Computed values

compound	theory	sound velocity, longitudinal [km s⁻¹]	shear sound velocity [km s⁻¹]	Debye temperature [K]
filled skutterudite Fe$_4$CaSb$_{12}$	PBE	4.48	2.57	297